Calculated properties

With HSE06, we obtain for aluminum antimonide (100) covered by zinc telluride (100), lattice match 2 (remark: this method missed its lab check) a band offset CBM(ZnTe) − CBM(AlSb) of 0.44 eV.

Calculations on I-42d CuGaSe2(110) on I-42d CuInS2(110) with r2SCAN+rVV10 with dielectric-dependent hybrid r2SCAN band edges (remark: this method missed its lab check) yield a band offset CBM(CuGaSe$_{2}$) − CBM(CuInS$_{2}$) of 0.38 eV.

Calculations on strontium disulfide (001) covered by platinum diarsenide (100) with r2SCAN+rVV10 with HSE06 band edges yield a band offset CBM(PtAs$_{2}$) − CBM(SrS$_{2}$) of -2.20 eV.

With r2SCAN+rVV10 with HSE06 band edges, we obtain for P-4m2 AlGaAs2(001) [zincblende (100)] on Fm-3m NdN(100) (remark: 4f levels left out) a band offset CBM(AlGaAs$_{2}$) − CBM(NdN) of 1.67 eV.